Simulation summary

AgIn2Al [R3m] | r2SCAN meta-GGA | bare plasma frequency ωpl 7.85 eV | root-mean-square Fermi velocity 12.2 ×10⁵ m/s | ρ0 × λ 10.3 ×10⁻¹⁶ Ω m² | lowest Drude plasma frequency 5.84 eV | ωp,max 8.69 eV | ρ0λ along the best axis 8.60 ×10⁻¹⁶ Ω m²
hexagonal Zr3CoNiAuAl3 [P-6, hexagonal] | r2SCAN meta-GGA | bare plasma frequency ωpl 2.33 eV | root-mean-square Fermi velocity 3.26 ×10⁵ m/s | ρ0 × λ 31.4 ×10⁻¹⁶ Ω m² | lowest Drude plasma frequency 0.72 eV | ωp,max 3.91 eV | ρ0λ along the best axis 11.4 ×10⁻¹⁶ Ω m²
hexagonal ZrNiSn [P63mc, hexagonal] | r2SCAN meta-GGA | bare plasma frequency ωpl 1.46 eV | root-mean-square Fermi velocity 2.88 ×10⁵ m/s | ρ0 × λ 85.6 ×10⁻¹⁶ Ω m² | lowest Drude plasma frequency 1.06 eV | ωp,max 1.62 eV | ρ0λ along the best axis 76.5 ×10⁻¹⁶ Ω m²
hexagonal Sc8CoZn3 [P63mc, hexagonal] | r2SCAN meta-GGA | bare plasma frequency ωpl 1.24 eV | root-mean-square Fermi velocity 1.17 ×10⁵ m/s | ρ0 × λ 43.3 ×10⁻¹⁶ Ω m² | lowest Drude plasma frequency 1.22 eV | ωp,max 1.27 eV | ρ0λ along the best axis 35.8 ×10⁻¹⁶ Ω m²